First-principles data

Ca4Au5Ga3 in Cm; r2SCAN meta-GGA; product of resistivity and electron mean free path along the least favourable axis: 42.4 ×10⁻¹⁶ Ω m²
MoMnGe in I4/mmm; r2SCAN meta-GGA; product of resistivity and electron mean free path along the least favourable axis: 72.9 ×10⁻¹⁶ Ω m²
U2MnC3 in Immm; r2SCAN meta-GGA; product of resistivity and electron mean free path along the least favourable axis: 86.9 ×10⁻¹⁶ Ω m²
Ca4IrIn in P-1; r2SCAN meta-GGA; product of resistivity and electron mean free path along the least favourable axis: 52.4 ×10⁻¹⁶ Ω m²
Hf3PdAu2Al3 in P-62m; r2SCAN meta-GGA; product of resistivity and electron mean free path along the least favourable axis: 34.8 ×10⁻¹⁶ Ω m²
Sr2Cu3AuAs4 in P-4m2; r2SCAN meta-GGA; product of resistivity and electron mean free path along the least favourable axis: 51.5 ×10⁻¹⁶ Ω m²
Mg2Cu7Al12 in P-6; r2SCAN meta-GGA; product of resistivity and electron mean free path along the least favourable axis: 26.6 ×10⁻¹⁶ Ω m²
NbNiRuGa in I-4m2; r2SCAN meta-GGA; product of resistivity and electron mean free path along the least favourable axis: 88.9 ×10⁻¹⁶ Ω m²
PdPt4B in C2/c; r2SCAN meta-GGA; product of resistivity and electron mean free path along the least favourable axis: 11.9 ×10⁻¹⁶ Ω m²
Y5Mg4Au in P4/mmm; r2SCAN meta-GGA; product of resistivity and electron mean free path along the least favourable axis: 22.6 ×10⁻¹⁶ Ω m²; transport spin polarization: -8 %
dititanium trisulfide in Cc; r2SCAN meta-GGA; product of resistivity and electron mean free path along the least favourable axis: 162 ×10⁻¹⁶ Ω m²
CoSbTe in Pmn21; r2SCAN meta-GGA; product of resistivity and electron mean free path along the least favourable axis: 84.5 ×10⁻¹⁶ Ω m²
MgAg2Zn2 in P4/mbm; r2SCAN meta-GGA; product of resistivity and electron mean free path along the least favourable axis: 17.3 ×10⁻¹⁶ Ω m²
Ti2PdCu3 in C2/c; r2SCAN meta-GGA; product of resistivity and electron mean free path along the least favourable axis: 13.3 ×10⁻¹⁶ Ω m²
K3DyOs2O9 in P-3m1; r2SCAN meta-GGA; product of resistivity and electron mean free path along the least favourable axis: 162 ×10⁻¹⁶ Ω m²
Sc2FePt in P4/mmm; r2SCAN meta-GGA; product of resistivity and electron mean free path along the least favourable axis: 12.9 ×10⁻¹⁶ Ω m²; transport spin polarization: 40 %
In12Ga6Ge in R-3; r2SCAN meta-GGA; product of resistivity and electron mean free path along the least favourable axis: 17.0 ×10⁻¹⁶ Ω m²
CaC2-type yttrium dicarbide; r2SCAN meta-GGA; product of resistivity and electron mean free path along the least favourable axis: 12.4 ×10⁻¹⁶ Ω m²
MnRhTeO6 in P-31c; r2SCAN+U; product of resistivity and electron mean free path along the least favourable axis: 58.6 ×10⁻¹⁶ Ω m²; transport spin polarization: 100 %
Sc12Ni5In in Immm; r2SCAN meta-GGA; product of resistivity and electron mean free path along the least favourable axis: 38.5 ×10⁻¹⁶ Ω m²
LiAc2PtO6 in P2_1/c; r2SCAN meta-GGA; product of resistivity and electron mean free path along the least favourable axis: 52.2 ×10⁻¹⁶ Ω m²; transport spin polarization: -100 %
Sr4In3 in R-3; r2SCAN meta-GGA; product of resistivity and electron mean free path along the least favourable axis: 38.0 ×10⁻¹⁶ Ω m²
BaRh2B2N in I4/mmm; r2SCAN meta-GGA; product of resistivity and electron mean free path along the least favourable axis: 135 ×10⁻¹⁶ Ω m²
LaMgAg4Zn2 in R-3m; r2SCAN meta-GGA; product of resistivity and electron mean free path along the least favourable axis: 19.3 ×10⁻¹⁶ Ω m²